{"formula": "Sc5Bi4Se", "sg": "I4/mmm", "xc": "PBEsol + SOC", "temperature coefficient of resistance (TCR) at 300 K [% per K]": 0.35, "77 K resistivity [μΩ·cm]": 14, "ρ_wire (8 nm, 300 K, best of three axes) [μΩ·cm]": 96, "electronic mean free path λ at T = 300 K weighted by contribution to the current [nm]": 6.0, "Drude relaxation time at 300 K [fs]": 11, "electron thermal conductivity k_e at 300 K (WF law) [W/(m K)]": 11}
{"formula": "calcium gold tin selenide (CaAu2SnSe4)", "sg": "I222", "xc": "HSE06 + SOC", "conductivity-to-relaxation-time ratio (undoped, a direction, 900 K) [×10¹⁸ per Ω m s]": 8.3e-05, "intrinsic σ/τ along b at 900 K [×10¹⁸ per Ω m s]": 0.00011, "undoped electrical conductivity over relaxation time along the c axis at 900 K [×10¹⁸ per Ω m s]": 7.1e-05}
{"formula": "Y-Ti-Ni compound YTiNi2", "sg": "P4/mmm", "xc": "r2SCAN", "electric field gradient V_zz at Ni [×10²¹ V/m²]": -5.30, "asymmetry parameter of the electric field gradient at Ni": 0.00, "magnitude of the Ni quadrupole coupling constant [MHz]": 20.8, "frequency of the uppermost Ni NQR line [MHz]": 10.4}
{"formula": "Zr(0001) on Sr-ended SrZrO3(101) (orthorhombic perovskite structure)", "xc": "r2SCAN+rVV10", "remark": "this method failed a lab check: a work of adhesion's change between two substrates", "interface separation energy [J/m^2]": 1.55, "work of adhesion W_ad (at most 2γ_metal) [J/m^2]": 1.55, "contact angle θ [degrees]": 102}
{"formula": "topaz (Al2SiO4F2)", "xc": "r2SCAN", "remark": "without LO-TO splitting", "highest phonon wavenumber at q = 0 (without LO–TO splitting) [cm⁻¹]": 1012}
{"formula": "LaOI on MgAl2S4", "xc": "r2SCAN+rVV10 with HSE06 band edges", "remark": "this method failed a lab check: barrier for holes", "valence band step from LaOI to MgAl2S4 [eV]": 1.04}
{"formula": "SrCuInS3", "sg": "P21/m", "case": "Cu vacancy", "xc": "DD-RSH-CAM", "(0/-) defect level above the top of the valence band [eV]": 0.60, "(0/-) defect level below the bottom of the conduction band [eV]": 1.73}
{"formula": "Zn2Ge3O8", "sg": "P4332", "xc": "r2SCAN shifted to the HSE06 gap", "lowest photon energy with direct absorption coefficient α_dir ≥ 10 μm⁻¹ [eV]": 5.46, "direct absorption coefficient at 589 nm [per μm]": 0.00, "ideal solar cell efficiency for a 0.5 μm thick absorber with direct absorption only [%]": 0.0}